r2SCAN run on tetragonal Ti5Fe4Cu [P4/mmm] (remark: the magnetic order is undecided) finished: maximum local magnetic moment = 1.43 Bohr magnetons, Js = 0.03 T, absolute spin polarisation at the Fermi level = 2 %
r2SCAN run on tetragonal FeCo2InN [P4/mmm] finished: Fe–N nearest-neighbor distance = 1.91 Å, Co–N nearest-neighbor distance = 1.94 Å, Co–In nearest-neighbor distance = 2.72 Å
r2SCAN+SOC run on cubic Pt7Pd [Fm-3m] finished: average DOS within approximately ±0.2 eV of the Fermi level = 1.520 states/eV per atom
r2SCAN run on monoclinic La4GaSb [C2/c], (100)-oriented surface, 8.2-Å-thick slab finished: E_vac − EF = 2.62 eV
r2SCAN run on Cs2Au2HfSe4 [C222] finished: K0 = 27 GPa
SevenNet-l3i5 (machine-learned potential) run on tetragonal LiCu8 [I4/mmm] finished: frequency of the lowest Γ-point optical mode (negative values denote imaginary frequencies) = 137.1 1/cm
r2SCAN run on rhombohedral ordered CdS0.25Se0.5Te0.25 [R3m] finished: crystallographic density Dx = 6.772 g/cm^3, mean NN distance = 2.835 Å, unit-cell parameter a = 4.039 Å, unit cell dimension c = 39.95 Å
r2SCAN+rVV10 run on tetragonal Ba7Sb3O2 [I4/mmm] finished: volume per atom = 34.1 A^3/atom
r2SCAN run on La4YMg3 [P4/mmm] finished: orbital-resolved DOS at EF for La 5d (eV⁻¹ per La atom) = 1.05, orbital-resolved DOS at EF for La 4f (eV⁻¹ per La atom) = 0.097, orbital-resolved DOS at EF for Y 4d (eV⁻¹ per Y atom) = 0.77
HISS run on HfN [P63/mmc], -0.75% uniaxial strain along [0001] (remark: doubtful) finished: mean Fermi speed = 8.643 10⁵ m/s
HSE06 with spin–orbit coupling run on Sb2Se3 [Fdd2] finished: equilibrium electron-hole pair density of the undoped crystal at room temperature = 2.1e+15 cm⁻³, equilibrium electron-hole pair density of the undoped crystal at 600 K = 4.1e+17 cm⁻³, equilibrium electron-hole pair density of the undoped crystal at 900 K = 4.1e+18 cm⁻³
r2SCAN run on trigonal ordered Hf2BiSb0.5P0.5 [P-3m1] finished: Vzz at the Bi nucleus = -6.92 ×10²¹ V/m², Bi quadrupolar asymmetry parameter ηQ = 0.00, Bi quadrupolar coupling magnitude = 70.6 MHz, highest pure quadrupole resonance frequency of bismuth = 11.8 MHz, Vzz at the Sb nucleus = 2.66 ×10²¹ V/m², Sb quadrupolar asymmetry parameter ηQ = 0.00
HSE06 run on hexagonal Zr3O [P6322], O-site Cl, sublattice concentration 1/6 finished: substitutional energy = 4.35 eV
r2SCAN run on tetragonal Sc3Zr2Ag [P4/mmm] finished: net magnetic moment μ = 0.00 μB/atom
r2SCAN+D3(BJ) run on rhombohedral gallium(II) sulfide [R3m], under biaxial strain of -1.5% in the (0001) plane finished: theoretical Eg^dir = 2.639 eV; vs observed: unstrained GaS (P63/mmc): smallest direct gap 2.8 eV (298 K, approximate one-photon absorption edge)
r2SCAN+rVV10 run on orthorhombic Ba3ZnGa [Cmcm] finished: real part of the dielectric function at 633 nm = -7.7, Im(ε) at 633 nm = 15